DFT results

HSE06+BSE gives Li2PdH6 (Fm-3m, cubic) a refractive index at 589 nm with excitons of 2.422. HSE06+BSE gives AgMgRhH6 (F-43m) (on the lattice of NaMgRhH6) a refractive index at 589 nm with excitons of 2.546.